Computed values

At the r²SCAN level, Li4MnFeO6 (space group C2) shows a min. magnon speed of 3.7 km/s.